| crystal | space group | case | functional | remark | result |
|---|---|---|---|---|---|
| AlNb | P2₁/m, monoclinic | - | DFT (r2SCAN) | - | energy above hull 56 meV/atom; cohesive energy 5.36 eV/atom; states at Fermi level 0.50 per eV per atom; unenhanced Sommerfeld coefficient 2.36 mJ/(mol K²); density 5.95 g/cm³ |
| Sc₄C₂SbSe | P-6m2, hexagonal | - | DFT (r2SCAN) | - | energy above hull 3 meV/atom; cohesive energy 5.68 eV/atom; states at Fermi level 0.17 per eV per atom; unenhanced Sommerfeld coefficient 3.28 mJ/(mol K²); density 4.88 g/cm³; formation energy with spin-orbit coupling -1.130 eV/atom |
| CuSiPS | R3m, rhombohedral | - | PET-OMAD-S (machine-learned potential) | - | lowest optical phonon at the zone centre (negative if imaginary) 85.17 cm⁻¹; mean linear thermal expansion coefficient at 300 K 6.037 10⁻⁶/K; thermal expansion coefficient across the c axis at 300 K 6.957 10⁻⁶/K; thermal expansion coefficient along the c axis at 300 K 4.198 10⁻⁶/K; mean Grüneisen parameter at 300 K 0.863; heat capacity at constant pressure at 300 K 85.32 J/(mol K) |
| Co₂FeHf | R-3m, rhombohedral | - | DFT (r2SCAN) | - | energy above hull 96 meV/atom; cohesive energy 5.34 eV/atom; states at Fermi level 0.84 per eV per atom; unenhanced Sommerfeld coefficient 7.92 mJ/(mol K²); density 10.92 g/cm³; formation energy with spin-orbit coupling -0.222 eV/atom |
| Y₈CP₃Te₄ | R-3m, rhombohedral | - | r²SCAN+rVV10 | - | energy above hull 19 meV/atom; cohesive energy 5.58 eV/atom; states at Fermi level 0.35 per eV per atom; unenhanced Sommerfeld coefficient 13.3 mJ/(mol K²); density 5.54 g/cm³; formation energy with spin-orbit coupling -1.635 eV/atom |
| Fe₃Sn₂ with platinum occupying 6 out of 12 iron sites | - | - | DFT (r2SCAN) | it fails the test of stability | volume change on forming from the elements -4.54 %; heat of formation -0.244 eV/atom; energy above competing phases 0.19 eV/atom |
| Co₇Mo₆ μ phase | - | +0.8% [0001] uniaxial strain | PBEsol+DMFT | - | electronic heat capacity coefficient γ 66.44 mJ/(mol K²) |
| Zr6CuAl | I4/mmm | - | DFT (r2SCAN) | - | energy above hull 91 meV/atom; cohesive energy 5.31 eV/atom; states at Fermi level 0.99 per eV per atom; unenhanced Sommerfeld coefficient 18.64 mJ/(mol K²); density 6.29 g/cm³ |
| AgIr₃Sc₄ | P4/mmm, tetragonal | - | DFT (r2SCAN) | - | energy above hull 0.0 meV/atom; cohesive energy 5.97 eV/atom; states at Fermi level 0.34 per eV per atom; unenhanced Sommerfeld coefficient 6.48 mJ/(mol K²); density 10.29 g/cm³; formation energy with spin-orbit coupling -0.918 eV/atom |
| RuGaGe | F-43m | - | PBEsol+DMFT | - | electronic heat capacity coefficient γ 4.239 mJ/(mol K²) |
| scheelite europium orthovanadate (EuVO4) | - | - | DFT (r2SCAN) | - | isochoric heat capacity (50 K) 18.0 J/(mol K); isochoric heat capacity (100 K) 49.8 J/(mol K); isochoric heat capacity (200 K) 91.2 J/(mol K); isochoric heat capacity (298 K) 112.8 J/(mol K); isochoric heat capacity (600 K) 137.4 J/(mol K); isochoric heat capacity (1000 K) 144.6 J/(mol K) |
| Al₂Zn₂Au₃ | C2/m, monoclinic | - | DFT (r2SCAN) | - | energy above hull 34 meV/atom; cohesive energy 3.22 eV/atom; states at Fermi level 0.29 per eV per atom; unenhanced Sommerfeld coefficient 4.83 mJ/(mol K²); density 10.87 g/cm³; formation energy with spin-orbit coupling -0.329 eV/atom |